DFT (r2SCAN) gives SrCuGa2Si (space group No. 44) a volume of the conventional unit cell of 188.7 Å³ and a number of formula units Z of 2.
DFT-LDA predicts that KBaH3 (space group No. 221) has a volume of the conventional unit cell (5 atoms) of 95.00 Å³.
Stillinger-Weber (force field) gives Cd3HgTe4 (space group No. 215) a volume of the conventional unit cell of 271.3 Å³, a number of formula units Z of 1 and a volume per atom of 33.91 Å³.
CHGNet 0.3.0 (machine-learned potential) predicts that BaNi2P2 (space group No. 139) has a volume of the conventional unit cell of 185.4 Å³, a number of formula units Z of 2 and a volume per atom of 18.54 Å³.
DFT (PBEsol) gives Ge7SSe5Te (space group No. 160) a volume of the conventional unit cell (hexagonal axes, 42 atoms) of 927.6 Å³.
DFT (PBEsol) predicts that WC-type tantalum carbide (space group No. 187) has a volume of the conventional unit cell of 22.63 Å³ and a number of formula units Z of 1.
DFT-LDA predicts that RhPt5Ge2 (space group No. 8) has a volume of the conventional unit cell (Z = 2) of 232.2 Å³.
PET-OMat-S (machine-learned potential) gives CaAl2Se2S2 (space group No. 81) a volume of the conventional unit cell of 364.6 Å³, a number of formula units Z of 2 and a volume per atom of 26.05 Å³.
SevenNet-0 (machine-learned potential) predicts that SrBi3 (space group No. 221) has a volume of the conventional unit cell of 130.5 Å³ and a number of atoms in the cell of 4.
PET-OMat-S (machine-learned potential) gives MnCoPt3Ni3 (space group No. 25) a volume of the conventional unit cell of 104.5 Å³ and a number of formula units Z of 1.
DFT (PBEsol) gives LuMn2Si2 (space group No. 139) a volume of the conventional unit cell of 146.1 Å³ and a number of formula units Z of 2.
DFT-LDA predicts that In3Se2S (space group P3m1) has a volume of the conventional unit cell (12 atoms) of 319.9 Å³.
DFT (r2SCAN) gives CoRh9 (space group No. 12) a volume of the conventional unit cell of 270.2 Å³ and a number of formula units Z of 2.
r2SCAN+rVV10 gives Bi2OF4 (space group No. 15) a volume of the conventional unit cell (Z = 4) of 383.3 Å³.
DFT (r2SCAN) predicts that Hf2MoRe3 (space group No. 38) has a volume of the conventional unit cell (24 atoms) of 415.4 Å³ and a volume per atom of 17.31 Å³.
DFT (r2SCAN) gives Na2Pt2O3 (space group I41/amd) a volume of the conventional unit cell (28 atoms) of 427.6 Å³.